Computed values

orthorhombic Ga3 N4 Y1 (Pmm2) by DFT-PBEsol -> volume of the unit cell (8 atoms) 102.2 Å³
hexagonal Hf1 P1 Ti1 (P-62m) by revTPSS -> unit-cell volume 141.2 Å³, number of atoms in the cell 9
monoclinic I8 Mg1 Pb3 (P2/m) by PET-MAD-S 1.6+D3(BJ) (machine-learned potential) -> cell volume V (Z = 1) 485.6 Å³, volume per atom 40.46 Å³
cubic Laves phase ScNi2 by vdW-DF3-opt2 -> cell volume V (24 atoms) 321.6 Å³
monoclinic Al4 Cr2 Mn3 O12 (C2/m) by r2SCAN+U -> cell volume 852.6 Å³, number of formula units Z 4
trigonal Mn1 Ni1 O6 Pd1 (P312) by r2SCAN+rVV10 -> cell volume V 94.14 Å³, number of formula units Z 1
ZrRuCoGe (P42/mmc) by DFT-r2SCAN -> volume of the unit cell 117.4 Å³, number of formula units Z 2, volume per atom 14.67 Å³
cubic F6 Na1 Rh1 Tl2 (Fm-3m) by DFT-r2SCAN -> unit cell volume (40 atoms) 610.8 Å³